{"compound": "PuCs2Br4F2", "space_group": "C2/m", "method": "r2SCAN+rVV10 shifted to the HSE06 gap", "n (λ = 589 nm, E at 50° to c)": 1.71, "refractive index at 589 nm in a direction 38° from the a axis": 1.83, "refractive index at 589 nm for light polarized along b": 1.90}
{"compound": "NaScSiS4", "space_group": "P21/m", "method": "r2SCAN shifted to the HSE06 gap", "RI at 589 nm (close to the ab-plane normal)": 2.31, "refractive index at 589 nm for light polarized along b": 2.35, "refractive index at 589 nm in a direction 7° from the a axis": 2.45}
{"compound": "C14H16N2O3S", "space_group": "Pc", "method": "r2SCAN+rVV10 shifted to the HSE06 gap", "n (λ = 589 nm, E at 21° to c)": 1.65, "refractive index at 589 nm for light polarized along b": 1.76, "refractive index at 589 nm in a direction 40° from the a axis": 2.39}
{"compound": "CuGaHfSe3", "space_group": "Cmcm", "method": "r2SCAN shifted to the HSE06 gap", "na(589 nm)": 3.81, "refractive index at 589 nm for light polarized along b": 3.60, "refractive index nc at 589 nm": 4.09}
{"compound": "In2PbK2O6", "space_group": "C2/m", "method": "r2SCAN shifted to the HSE06 gap", "refractive index n for 589 nm light polarised normal to (001)": 1.86, "na(589 nm)": 1.98, "refractive index at 589 nm for light polarized along b": 1.99}
{"compound": "CdSrOS", "space_group": "P63mc", "method": "r2SCAN shifted to the HSE06 gap", "ordinary-ray index of refraction at a wavelength of 589 nm": 2.20, "refractive index nc at 589 nm": 2.13}
{"compound": "MnBa2Se3", "space_group": "Cmcm", "method": "r2SCAN+rVV10 shifted to the HSE06 gap", "na(589 nm)": 2.46, "refractive index at 589 nm for light polarized along b": 2.36, "refractive index nc at 589 nm": 2.42}
{"compound": "Tc2LiBr8", "space_group": "P1", "method": "r2SCAN+rVV10 shifted to the HSE06 gap", "refractive index at 589 nm in a direction 31° from the a axis": 1.94, "principal refractive index at 589 nm (33° from b)": 2.56, "n (λ = 589 nm, E at 33° to c)": 2.83}
{"compound": "Sn2TiKCl8", "space_group": "P2/m", "method": "r2SCAN+U+rVV10 shifted to the HSE06 gap", "refractive index at 589 nm for light polarized along b": 2.02, "na(589 nm)": 2.05, "refractive index nc at 589 nm": 2.08}
{"compound": "UTl2Te2O8", "space_group": "P-1", "method": "r2SCAN shifted to the HSE06 gap", "principal refractive index at 589 nm (26° from b)": 2.03, "refractive index at 589 nm in a direction 45° from the a axis": 2.11, "n (λ = 589 nm, E at 24° to c)": 2.18}
{"compound": "ZrSc2Cs2Te6", "space_group": "C2/m", "method": "r2SCAN shifted to the HSE06 gap + spin-orbit coupling", "refractive index n for 589 nm light polarised normal to (001)": 2.96, "na(589 nm)": 3.40, "refractive index at 589 nm for light polarized along b": 3.40}
{"compound": "ordered Sb2Se1.5S1.5", "space_group": "P21/m", "method": "r2SCAN+rVV10 shifted to the HSE06 gap", "RI at 589 nm (close to the ab-plane normal)": 3.89, "refractive index at 589 nm in a direction 5° from the a axis": 4.72, "refractive index at 589 nm for light polarized along b": 4.90}